DFT results

At the DFT-r2SCAN level, NiAs-type PtSn (space group P6₃/mmc, no. 194) shows a bare Drude plasma energy of 7.44 eV, a minimum Drude plasma frequency over polarization directions of 5.89 eV, a position of the lowest plasmon resonance of 15.00 eV, a plasmonic figure of merit −ε′/ε″ at 633 nm of 0.71 and an opaque-surface solar absorptance α_sol of 34 %.

At the DFT-r2SCAN level, NbPdSi (space group Pnma, no. 62) shows a bare Drude plasma energy of 2.82 eV, a minimum Drude plasma frequency over polarization directions of 2.69 eV, a position of the lowest plasmon resonance of 20.52 eV, an opaque-surface solar absorptance α_sol of 46 %, a luminous transmittance T_lum for a 10 nm thin film of 20 % and a width of the photon-energy range with hyperbolic dispersion of 0.00 eV.